PET-OMat (a learned potential that was trained on PBE), at its own relaxed structure and not DFT's run on C15 ScIr2 finished: cell volume = 406.3 Å³, number of atoms in the cell = 24
r2SCAN run on Sc2Hf3N4 (P-3m1) finished: unit cell volume = 114.8 Å³, number of formula units Z = 1
PBEsol run on NbCrW2Os12 (P3m1) finished: volume of the unit cell = 227.1 Å³, number of atoms in the cell = 16
PBEsol run on Al5As3Sb2 (R3m) finished: unit cell volume (hexagonal axes) = 758.6 Å³, number of formula units Z = 3
MACE-MPA-0 (machine-learned potential) run on ZrGe2Si3N8 (Pm) finished: volume of the conventional unit cell (14 atoms) = 173.1 Å³
HSE06 run on La4AlInO (I4mm) finished: unit-cell volume = 416.8 Å³, number of formula units Z = 2, volume per atom = 29.77 Å³
revTPSS run on Tl3NbSe4 (I-43m) finished: cell volume (Z = 2) = 488.7 Å³
PET-OMAD-S+D3(BJ) (machine-learned potential) run on NOClF4 (I4cm) finished: cell volume = 391.0 Å³, number of formula units Z = 4, volume per atom = 13.96 Å³